Computed values

formula & symmetry & theory & result & experiment \\
\hline
C₆H₆ClNO₂S & Cc, monoclinic & r2SCAN+rVV10 shifted to the HSE06 gap & n_∞ 1.76; ε_∞ 3.08; 589 nm refractive index 1.79; long-wavelength birefringence 0.297; birefringence at a wavelength of 589 nm 0.331; reciprocal dispersive power 26 & - \\
Th₂H₂SeS₂ & R3̄m, rhombohedral & r2SCAN+rVV10 shifted to the HSE06 gap & n_∞ 2.60; ε_∞ 6.78; 589 nm refractive index 2.76; long-wavelength birefringence 0.110; birefringence at a wavelength of 589 nm 0.113; reciprocal dispersive power 14 & - \\
Na₂LiBO₃ & C2, monoclinic & r2SCAN shifted to the HSE06 gap & n_∞ 1.54; ε_∞ 2.38; 589 nm refractive index 1.56; long-wavelength birefringence 0.051; birefringence at a wavelength of 589 nm 0.054; reciprocal dispersive power 59 & - \\
BaScS2F & P4/mmm & r2SCAN shifted to the HSE06 gap & n_∞ 2.27; ε_∞ 5.15; 589 nm refractive index 2.42; long-wavelength birefringence 0.342; birefringence at a wavelength of 589 nm 0.476; absorption threshold for vertical transitions at α = 1 μm⁻¹ 2.65 eV & - \\
ordered Sr₀.₅Ca₁.₅Si & Pmc2₁, orthorhombic & r2SCAN shifted to the HSE06 gap & n_∞ 3.53; ε_∞ 12.5; 589 nm refractive index 4.63; long-wavelength birefringence 0.040; birefringence at a wavelength of 589 nm 0.936; absorption threshold for vertical transitions at α = 1 μm⁻¹ 0.94 eV & - \\
Ba₂Eu₂ZnPtO₈ & Pnma, orthorhombic & r2SCAN shifted to the HSE06 gap & n_∞ 2.15; ε_∞ 4.62; 589 nm refractive index 2.26; long-wavelength birefringence 0.031; birefringence at a wavelength of 589 nm 0.062; reciprocal dispersive power 8.2 & - \\
C₂₄H₃₄N₂O₁₀ & P1̄, triclinic & r2SCAN+rVV10 shifted to the HSE06 gap & n_∞ 1.66; ε_∞ 2.77; 589 nm refractive index 1.70; long-wavelength birefringence 0.180; birefringence at a wavelength of 589 nm 0.219; reciprocal dispersive power 24 & - \\
K3IrF6 & P21/c & r2SCAN shifted to the HSE06 gap + spin-orbit coupling & n_∞ 1.48; ε_∞ 2.20; 589 nm refractive index 1.49; long-wavelength birefringence 0.005; birefringence at a wavelength of 589 nm 0.005; reciprocal dispersive power 79 & - \\
Na₂PuAlH₈ & P2/m, monoclinic & r2SCAN shifted to the HSE06 gap & n_∞ 2.34; ε_∞ 5.47; 589 nm refractive index 1.72; long-wavelength birefringence 0.641; birefringence at a wavelength of 589 nm 1.354; absorption threshold for vertical transitions at α = 1 μm⁻¹ 1.47 eV & - \\
Tl₄SrU₃O₁₂ & Im3̄m, cubic & r2SCAN shifted to the HSE06 gap + spin-orbit coupling & n_∞ 2.23; ε_∞ 4.99; 589 nm refractive index 2.32; reciprocal dispersive power 18; absorption threshold for vertical transitions at α = 1 μm⁻¹ 3.30 eV; calculated absorption onset energy minus bandgap 0.40 eV & - \\
Fe10OF19 & P1 & r2SCAN+U shifted to the HSE06 gap & n_∞ 1.61; ε_∞ 2.59; 589 nm refractive index 1.64; long-wavelength birefringence 0.074; birefringence at a wavelength of 589 nm 0.118; absorption threshold for vertical transitions at α = 1 μm⁻¹ 2.96 eV & - \\
KAu₃SeS & P3m1, trigonal & r2SCAN+rVV10 shifted to the HSE06 gap & n_∞ 2.67; ε_∞ 7.13; 589 nm refractive index 3.07; long-wavelength birefringence 0.227; birefringence at a wavelength of 589 nm 0.491; absorption threshold for vertical transitions at α = 1 μm⁻¹ 2.38 eV & - \\
CH3Cl3Sn & Pnma & r2SCAN+rVV10 shifted to the HSE06 gap & n_∞ 1.73; ε_∞ 2.98; 589 nm refractive index 1.76; long-wavelength birefringence 0.026; birefringence at a wavelength of 589 nm 0.032; reciprocal dispersive power 34 & - \\
Rb₄PoSe & P4/mmm, tetragonal & r2SCAN shifted to the HSE06 gap + spin-orbit coupling & n_∞ 1.93; ε_∞ 3.71; 589 nm refractive index 2.15; long-wavelength birefringence 0.015; birefringence at a wavelength of 589 nm 0.117; absorption threshold for vertical transitions at α = 1 μm⁻¹ 2.05 eV & - \\
ScWReO₈ & P3m1, trigonal & r2SCAN+rVV10 shifted to the HSE06 gap & n_∞ 1.94; ε_∞ 3.75; 589 nm refractive index 1.98; long-wavelength birefringence 0.022; birefringence at a wavelength of 589 nm 0.023; reciprocal dispersive power 29 & - \\
Bi₂CuAlS₅ & Cmc2₁, orthorhombic & r2SCAN shifted to the HSE06 gap & n_∞ 3.01; ε_∞ 9.07; 589 nm refractive index 3.43; long-wavelength birefringence 0.140; birefringence at a wavelength of 589 nm 0.206; absorption threshold for vertical transitions at α = 1 μm⁻¹ 1.89 eV & - \\
KBiTeO₆ & P312, trigonal & r2SCAN shifted to the HSE06 gap & n_∞ 1.85; ε_∞ 3.43; 589 nm refractive index 1.91; long-wavelength birefringence 0.119; birefringence at a wavelength of 589 nm 0.138; reciprocal dispersive power 18 & - \\
NaNb₂O₄(AsO₄) & P2₁/c, monoclinic & r2SCAN shifted to the HSE06 gap & n_∞ 1.98; ε_∞ 3.93; 589 nm refractive index 2.03; long-wavelength birefringence 0.060; birefringence at a wavelength of 589 nm 0.068; reciprocal dispersive power 28 & - \\
Sr₂ZnSbAs & Cmc2₁, orthorhombic & r2SCAN+rVV10 shifted to the HSE06 gap & n_∞ 3.17; ε_∞ 10.1; 589 nm refractive index 3.68; long-wavelength birefringence 0.044; birefringence at a wavelength of 589 nm 0.257; absorption threshold for vertical transitions at α = 1 μm⁻¹ 1.06 eV & - \\
C14H15NO & Pc & r2SCAN+rVV10 shifted to the HSE06 gap & n_∞ 1.78; ε_∞ 3.18; 589 nm refractive index 1.83; long-wavelength birefringence 0.308; birefringence at a wavelength of 589 nm 0.347; reciprocal dispersive power 23 & - \\
Cd₂(CN₂)F₂ & C2/m, monoclinic & r2SCAN shifted to the HSE06 gap & n_∞ 1.79; ε_∞ 3.19; 589 nm refractive index 1.82; long-wavelength birefringence 0.385; birefringence at a wavelength of 589 nm 0.426; reciprocal dispersive power 32 & - \\
C28H22N4 & P-1 & r2SCAN+rVV10 shifted to the HSE06 gap & n_∞ 1.96; ε_∞ 3.85; 589 nm refractive index 2.11; long-wavelength birefringence 0.577; birefringence at a wavelength of 589 nm 0.801; absorption threshold for vertical transitions at α = 1 μm⁻¹ 2.61 eV & - \\
Cs₄Rb₂BiSb & P6̄m2, hexagonal & r2SCAN shifted to the HSE06 gap + spin-orbit coupling & n_∞ 2.76; ε_∞ 7.61; 589 nm refractive index 2.01; long-wavelength birefringence 0.079; birefringence at a wavelength of 589 nm 0.138; absorption threshold for vertical transitions at α = 1 μm⁻¹ 0.64 eV & - \\
HgMnO₃ & P1̄, triclinic & r2SCAN+U shifted to the HSE06 gap & n_∞ 2.61; ε_∞ 6.82; 589 nm refractive index 2.86; long-wavelength birefringence 0.078; birefringence at a wavelength of 589 nm 0.091; absorption threshold for vertical transitions at α = 1 μm⁻¹ 2.67 eV & - \\
Fr₃RbSe₂ & P4̄m2, tetragonal & r2SCAN+rVV10 shifted to the HSE06 gap & n_∞ 1.94; ε_∞ 3.77; 589 nm refractive index 2.07; long-wavelength birefringence 0.001; birefringence at a wavelength of 589 nm 0.001; absorption threshold for vertical transitions at α = 1 μm⁻¹ 2.79 eV & - \\
CsTmZnSe₃ & Cmcm, orthorhombic & r2SCAN+rVV10 shifted to the HSE06 gap & n_∞ 2.29; ε_∞ 5.25; 589 nm refractive index 2.41; long-wavelength birefringence 0.114; birefringence at a wavelength of 589 nm 0.144; reciprocal dispersive power 14 & - \\
NaAuUTe₃ & Cmcm, orthorhombic & r2SCAN+rVV10 shifted to the HSE06 gap & n_∞ 3.07; ε_∞ 9.45; 589 nm refractive index 3.43; long-wavelength birefringence 0.251; birefringence at a wavelength of 589 nm 0.631; absorption threshold for vertical transitions at α = 1 μm⁻¹ 1.53 eV & - \\
MnPdCl₆ & P3̄1m, trigonal & r2SCAN+U+rVV10 shifted to the HSE06 gap & n_∞ 2.20; ε_∞ 4.86; 589 nm refractive index 2.30; long-wavelength birefringence 0.112; birefringence at a wavelength of 589 nm 0.055; absorption threshold for vertical transitions at α = 1 μm⁻¹ 1.85 eV & - \\
chalcopyrite CuInTe₂ & - & r2SCAN+rVV10 shifted to the HSE06 gap & n_∞ 3.20; ε_∞ 10.3; 589 nm refractive index 4.07; long-wavelength birefringence 0.084; birefringence at a wavelength of 589 nm 0.010; absorption threshold for vertical transitions at α = 1 μm⁻¹ 1.05 eV & refractive index = 3.05 (300 K, long-wavelength limit), electronic permittivity = 9.2 (298 K) \\
Cs₂NaAsS₄ & C2/m, monoclinic & r2SCAN+rVV10 shifted to the HSE06 gap & n_∞ 1.96; ε_∞ 3.86; 589 nm refractive index 2.04; long-wavelength birefringence 0.027; birefringence at a wavelength of 589 nm 0.047; reciprocal dispersive power 17 & - \\
K₄YPu₃O₁₂ & I4/mmm, tetragonal & r2SCAN shifted to the HSE06 gap & n_∞ 2.16; ε_∞ 4.66; 589 nm refractive index 2.35; long-wavelength birefringence 0.021; birefringence at a wavelength of 589 nm 0.036; absorption threshold for vertical transitions at α = 1 μm⁻¹ 2.52 eV & - \\
Sr₂BeGe₂O₇ & P4̄2₁m, tetragonal & r2SCAN shifted to the HSE06 gap & n_∞ 1.72; ε_∞ 2.96; 589 nm refractive index 1.74; long-wavelength birefringence 0.041; birefringence at a wavelength of 589 nm 0.043; reciprocal dispersive power 55 & - \\